Computed values

compound	space group	case	method	remark	result
MgCdHg2Se4	#121	+1.6% uniaxial deformation along [100]	GGA-PBEsol	-	lowest q = 0 optical phonon frequency ν_opt (minus sign if imaginary) 23.43 1/cm
Cu2VO3(AsO4)	#8	-	r²SCAN	has imaginary modes	phonon ω_min (imaginary modes negative) -54 1/cm; max. phonon frequency 1005 1/cm; highest zone-center longitudinal optical phonon frequency 1005 1/cm
C13H20N2O5	#15	-	r²SCAN+rVV10	-	density of states effective mass for electrons 2.9 mₑ; effective conduction band density of states (300 K) 1.3e+20 cm^-3; energy distance from the lowest conduction band to the next 0.00 eV; mh 42 mₑ; hole DOS effective mass 19 mₑ; effective density of states in the valence band at 300 K 2.1e+21 cm^-3
K2AuCuTe2	#187	-	vdW-DF	doubtful: it includes the strain energy of another functional's geometry	ΔEf -0.6 eV/atom
MgFeSi2O6	#15	-	r²SCAN+U	-	average electron effective mass 0.45 mₑ
rock-salt rubidium hydride	-	Rb self-interstitial (Rb(i))	HSE	-	transition level ε(+1/0) measured from the VBM 3.77 eV; transition level ε(+1/0) measured down from the CBM 0.13 eV
Y4ZnGa3	#44	-	revTPSS	-	calculated density 5.60 g/cm^3; D(EF) 0.99 per eV per atom
SrCl6F2	#2	-	r²SCAN+rVV10	-	b-axis hole effective mass 0.30 mₑ; hole effective mass at 11 degrees from the direction perpendicular to the bc plane 10 mₑ; hole effective mass perpendicular to the ab plane 41 mₑ
ZnCo2Cl6	C2/c	-	r²SCAN+U+rVV10	-	EFG Vzz (Zn) 2.01 ×10²¹ V/m²; quadrupole asymmetry parameter for zinc 0.41; Zn NQCC (absolute value) 5.93 MHz; maximum zinc nuclear quadrupole resonance (NQR) frequency 1.72 MHz; EFG Vzz (Co) 4.21 ×10²¹ V/m²; quadrupole asymmetry parameter for cobalt 0.18
hexagonal iron germanide	-	at T = 300 K	r²SCAN	metallic, and in good metals electrons carry most of the heat; the lattice part leaves out scattering by electrons, so may be too high	κph ∥ a 8.2 W m-1 K-1; κL,b 8.2 W m-1 K-1; c-axis phonon thermal conductivity kph 9.5 W m-1 K-1
LiIn2SbTe2	I-4m2	-1.5% biaxial strain in the (110) plane	HSE	-	calculated min. direct gap 1.079 eV; E_strained − E_unstrained 1.985 meV per atom; avg. in-plane stress (+ = tension) -0.637 GPa
Ba2CuReO6	#166	-	r²SCAN	-	Re–O nearest-neighbor distance 1.89 Å; Cu–O nearest-neighbor distance 1.94 Å; Ba–O nearest-neighbor distance 2.79 Å
Fe4CoAl2	#166	under 4 GPa pressure	MACE-MPA-0 (machine-learned potential)	-	mean atomic volume 12 A^3/atom
hexagonal copper(II) selenide	-	-	r²SCAN	-	number of electrons in occupied 3d states per Cu atom 9.7; occupied Cu 3d band centre relative to EF -2.28 eV; number of electrons in occupied 4p states per Se atom 4.6; occupied Se 4p band centre relative to EF -3.89 eV
SrYAgTe2Se	#63	n-type conduction	HSE06 + SOC	-	Seebeck coefficient at 600 K and a carrier concentration of 1e+18 cm⁻³ -519 μV/K; Seebeck coefficient at 600 K and a carrier concentration of 1e+19 cm⁻³ -323 μV/K; Seebeck coefficient at 600 K and a carrier concentration of 1e+20 cm⁻³ -148 μV/K; Seebeck coefficient at 600 K and a carrier concentration of 1e+21 cm⁻³ -49 μV/K
Ag2AuZn6	#12	-	r²SCAN	-	ħω_p (intraband, unscreened) 8.08 eV; minimum unscreened plasma energy over polarizations 7.48 eV; energy of the lowest plasmon mode 10.22 eV; LSPR quality factor −ε′/ε″ (λ = 633 nm) 2.0; solar energy absorption of an opaque layer 19 %; fraction of daylight transmitted by a 10-nm-thick film 30 %